Calculated properties

When Mg4AuIn [I422] is calculated with DFT-r2SCAN, the lowest q = 0 optical phonon frequency ν_opt (minus sign if imaginary) is 67.78 cm⁻¹.

When In5N4As [Imm2] is calculated with DFT-PBEsol, the lowest q = 0 optical phonon frequency ν_opt (minus sign if imaginary) is 55.07 cm⁻¹.

We ran DFT-PBEsol on monoclinic Ga2 Ge3 In1 La3 Y3 [No. 5] (+3% equibiaxial strain in (001)) and found that its lowest q = 0 optical phonon frequency ν_opt (minus sign if imaginary) is 62.90 cm⁻¹.

We ran DFT-HSE06 on monoclinic S1 Se1 Te2 Zn4 [No. 8] (+3% uniaxial deformation along [010], cell otherwise fixed) and found that its lowest q = 0 optical phonon frequency ν_opt (minus sign if imaginary) is 52.66 cm⁻¹.

When orthorhombic Ge1 O4 Sn1 [No. 47] (+4.5% [100] uniaxial strain) is calculated with DFT-PBEsol, the lowest q = 0 optical phonon frequency ν_opt (minus sign if imaginary) is 90.82 cm⁻¹.

When rhombohedral As2 Ga5 N3 [No. 160] (at the lattice parameters of Ga5N3P2) is calculated with DFT-PBEsol, the lowest q = 0 optical phonon frequency ν_opt (minus sign if imaginary) is 34.64 cm⁻¹.

We ran PET-OMat-S (machine-learned potential) on tetragonal Fe2 Mn1 Nb3 [No. 123] and found that its lowest q = 0 optical phonon frequency ν_opt (minus sign if imaginary) is 87.46 cm⁻¹.

When TaBrCl [P3m1] is calculated with rVV10 (remark: doubtful: the cells may be in different spin or electronic states, so their differences needn't come from the stated change), the lowest q = 0 optical phonon frequency ν_opt (minus sign if imaginary) is 128.8 cm⁻¹.

We ran SOGGA on hexagonal C3 N1 Sc5 [No. 186] (+4.5% shear, axes [0001] and [1-100]) (remark: doubtful: differences from other cells or methods may come from unequal k-meshes, smearings or other settings) and found that its lowest q = 0 optical phonon frequency ν_opt (minus sign if imaginary) is 33.08 cm⁻¹.

When CaAuZn2Ge [I4mm] is calculated with DFT-r2SCAN, the lowest q = 0 optical phonon frequency ν_opt (minus sign if imaginary) is 66.61 cm⁻¹.

When AlB2-type CrB2 [P6/mmm] is calculated with SOGGA, the lowest q = 0 optical phonon frequency ν_opt (minus sign if imaginary) is 444.8 cm⁻¹.

When monoclinic Hf1 S4 Sn3 Te4 [No. 5] is calculated with MACE-MPA-0 (machine-learned potential), the lowest q = 0 optical phonon frequency ν_opt (minus sign if imaginary) is 38.19 cm⁻¹.

We ran DFT-HSE06 on tetragonal Bi1 Cs1 F4 Fr2 H2 [No. 139] and found that its lowest q = 0 optical phonon frequency ν_opt (minus sign if imaginary) is -162.4 cm⁻¹.

When trigonal As2 B3 Sb1 [No. 156] (-0.75% equibiaxial strain in (10-10)) is calculated with DFT-r2SCAN, the lowest q = 0 optical phonon frequency ν_opt (minus sign if imaginary) is 102.5 cm⁻¹, the average lattice thermal conductivity at 300 K is 344.0 W/m-K, the phonon thermal conductivity κ_ph in the plane normal to c at 300 K is 417.7 W/m-K, the κ_ph ∥ c at 300 K is 196.6 W/m-K and the κ_l,avg (300 K, no isotope scattering) is 418.5 W/m-K.

We ran HSEsol on tetragonal Li1 Rh2 Ti1 [No. 123] and found that its lowest q = 0 optical phonon frequency ν_opt (minus sign if imaginary) is 136.6 cm⁻¹.

We ran DFT-r2SCAN on orthorhombic Ga1 In4 P4 Sb1 [No. 44] (under 6 GPa pressure) and found that its lowest q = 0 optical phonon frequency ν_opt (minus sign if imaginary) is 26.39 cm⁻¹.

We ran HISS on alpha′-Ag3In (+1.12% shear, axes [001] and [110]) and found that its lowest q = 0 optical phonon frequency ν_opt (minus sign if imaginary) is 94.55 cm⁻¹.

When rhombohedral Ca1 In1 S1 Se1 [No. 160] is calculated with DFT-HSE06, the lowest q = 0 optical phonon frequency ν_opt (minus sign if imaginary) is 70.89 cm⁻¹.

When Ga4NAs2P [I-42m] is calculated with DFT-PBEsol, the lowest q = 0 optical phonon frequency ν_opt (minus sign if imaginary) is 92.36 cm⁻¹, the average lattice thermal conductivity at 300 K is 26.06 W/m-K, the phonon thermal conductivity κ_ph in the plane normal to c at 300 K is 27.11 W/m-K, the κ_ph ∥ c at 300 K is 23.98 W/m-K and the κ_l,avg (300 K, no isotope scattering) is 26.60 W/m-K.

When triclinic Cu1 F6 Ge1 [No. 2] is calculated with DFT-r2SCAN, the lowest q = 0 optical phonon frequency ν_opt (minus sign if imaginary) is 119.5 cm⁻¹.

When cubic Ge1 Si1 W6 [No. 200] is calculated with DFT-HSE06, the lowest q = 0 optical phonon frequency ν_opt (minus sign if imaginary) is 107.8 cm⁻¹.

When trigonal H2 Mg2 O3 [No. 164] (-2% [11-20] uniaxial strain) is calculated with r²SCAN+D3(BJ), the lowest q = 0 optical phonon frequency ν_opt (minus sign if imaginary) is 151.8 cm⁻¹.

When monoclinic Ba1 Pb3 S6 Sr2 [No. 12] is calculated with MACE-MPA-0+D3(BJ) (machine-learned potential), the lowest q = 0 optical phonon frequency ν_opt (minus sign if imaginary) is 47.18 cm⁻¹.

We ran PET-OMat-S (machine-learned potential) on TaCu2Ga3 [P4/mmm] and found that its lowest q = 0 optical phonon frequency ν_opt (minus sign if imaginary) is 44.12 cm⁻¹.